DFT results

SevenNet-0 (machine-learned potential) predicts that Ga5AlNSb5 in Cm has a conventional cell volume (Z = 2) of 653.0 Å³.

DFT (PBEsol) predicts that Bi$_{2}$O$_{7}$Os$_{2}$ pyrochlore has a unit-cell volume of 1105 Å³ and a number of formula units Z of 8.

DFT (r2SCAN) gives GaPO4 in Cmm2 a volume of the conventional unit cell (Z = 24) of 3178 Å³.

r²SCAN+rVV10 predicts that K3Ca2PaS6 in C2/m has a conventional cell volume of 625.9 Å³ and a number of atoms in the cell of 24.